MgAgKS2 (P2/c) was studied in r²SCAN+rVV10, where its K-site Vzz equals 1.15 ×10²¹ V/m², its η of the EFG at K equals 0.74, its K quadrupolar coupling constant CQ (absolute value) equals 1.67 MHz, its highest NQR transition frequency for K equals 0.908 MHz, its Ag-site Vzz equals -23.5 ×10²¹ V/m² and its η of the EFG at Ag equals 0.36. Within r²SCAN+U, VMnF5 (Immm) is found to have a calculated lowest direct bandgap of 1.79 eV.